First-principles data

Calculations on Y17Bi6AlO36 (space group P1) with r2SCANh yield a unit cell volume (60 atoms) of 914.4 Å³.